Calculated properties

With DFT-r2SCAN, we obtain for h-RuScSi a volume of the unit cell (Z = 3) of 138.1 Å³.

Calculations on NiSc$_{2}$Si in Amm2, #38 with DFT-r2SCAN yield a cell volume V of 139.6 Å³ and a number of atoms in the cell of 8.

Calculations on SrO2 in C2/c with PET-OMAD-S+D3(BJ) (machine-learned potential) yield a unit cell volume (Z = 4) of 171.7 Å³.

Calculations on CuCoPu2O8 in Cmmm with r²SCAN+U yield a unit cell volume (24 atoms) of 288.7 Å³ and a volume per atom of 12.03 Å³.

With Stillinger-Weber (force field), we obtain for Hg$_{2}$SSe in P3m1, #156 a volume of the conventional unit cell (4 atoms) of 106.3 Å³.

Calculations on face-centered cubic palladium with EAM (force field) yield a volume of the unit cell of 58.88 Å³, a number of atoms in the cell of 4 and a volume per atom of 14.72 Å³.

With N12-SX, we obtain for GaMgPt$_{2}$ in P4/mmm, #123 a volume of the unit cell (4 atoms) of 59.65 Å³.

With r²SCAN+rVV10, we obtain for Au$_{3}$Cl$_{6}$Fe in R-3, #148 a cell volume V (hexagonal axes, Z = 3) of 685.5 Å³.

Calculations on Na$_{2}$O$_{6}$TiV$_{2}$ in C2/m, #12 with r²SCAN+U yield a unit-cell volume (22 atoms) of 251.7 Å³.

Calculations on CsSbZn in P6$_{3}$/mmc, #194 with r²SCAN+rVV10 yield a unit cell volume of 213.9 Å³ and a number of formula units Z of 2.

With DFT-PBEsol, we obtain for CsO$_{2}$Y in P6$_{3}$/mmc, #194 a unit-cell volume (8 atoms) of 161.2 Å³.

With PET-OMat-S (machine-learned potential), we obtain for Ta3Cr2MoCo3Pt3 in P-1 a conventional cell volume of 170.1 Å³ and a number of atoms in the cell of 12.

Calculations on FeIr$_{3}$ in Pm-3m, #221 with DFT-r2SCAN (remark: not the ground state; doubtful) yield a cell volume V (4 atoms) of 53.02 Å³.

Calculations on Rb2LiAlF6 in P-3m1, #164 with DFT-r2SCAN yield a conventional cell volume (Z = 1) of 145.8 Å³.

Calculations on InAl2As2Sb in I-4m2 with DFT-PBE yield a volume of the conventional unit cell (Z = 2) of 333.0 Å³.

With DFT-r2SCAN, we obtain for La$_{3}$Pb in Pm-3m, #221 a volume of the conventional unit cell of 131.6 Å³ and a number of formula units Z of 1.

With r²SCAN+rVV10, we obtain for S$_{2}$Sb$_{2}$Se in R-3m, #166 a volume of the conventional unit cell (hexagonal axes) of 379.8 Å³ and a number of atoms in the cell of 15.

Calculations on Cu$_{3}$Pd in I4/mmm, #139 with DFT-r2SCAN yield a conventional cell volume (8 atoms) of 99.11 Å³.

Calculations on BaN$_{3}$W in P2$_{1}$/c, #14 with DFT-HSE06 yield a cell volume V (20 atoms) of 335.8 Å³.

Calculations on GeHgNa$_{2}$SSe$_{3}$ in Cm, #8 with PET-OMat-S (machine-learned potential) yield a cell volume V (16 atoms) of 433.1 Å³.

With DFT-r2SCAN, we obtain for CaCd$_{3}$F$_{8}$ in Pm-3m, #221 a volume of the conventional unit cell (12 atoms) of 157.7 Å³.

Calculations on K$_{2}$N$_{4}$TiW in I-4, #82 with DFT-PBEsol yield a cell volume (16 atoms) of 274.5 Å³.

With DFT-r2SCAN, we obtain for OSc$_{2}$Sn in P3$_{1}$21, #152 a unit cell volume (12 atoms) of 250.7 Å³.

With DFT-HSE06, we obtain for Ba$_{2}$S$_{3}$Zn in Pnma, #62 a unit cell volume (Z = 4) of 645.1 Å³.

With DFT-r2SCAN, we obtain for LaLi$_{2}$NaSb$_{2}$ in P-3m1, #164 a unit cell volume (6 atoms) of 147.7 Å³.

Calculations on Li5Be2Cd3P5 in C2 with DFT-r2SCAN yield a conventional cell volume (Z = 2) of 486.9 Å³ and a volume per atom of 16.23 Å³.

With DFT-r2SCAN, we obtain for B20 AlPt a unit-cell volume of 116.0 Å³ and a number of atoms in the cell of 8.

With DFT-r2SCAN, we obtain for BiO$_{6}$Pb$_{2}$Sb in R-3, #148 a conventional cell volume (hexagonal axes) of 454.5 Å³ and a number of atoms in the cell of 30.

With DFT-r2SCAN, we obtain for BaI2 in P-3m1 a cell volume of 164.3 Å³, a number of atoms in the cell of 3 and a volume per atom of 54.77 Å³.

Calculations on CoLi$_{4}$Y$_{5}$ in P4/mmm, #123 with DFT-PBEsol yield a volume of the unit cell (10 atoms) of 232.7 Å³.

With r²SCAN+U, we obtain for Ti5O6 in Cc a volume of the unit cell of 469.0 Å³ and a number of atoms in the cell of 44.

Calculations on GaPt$_{4}$SnY$_{4}$ in P4/m, #83 with PET-OMAD-S (machine-learned potential) yield a volume of the unit cell of 209.3 Å³ and a number of formula units Z of 1.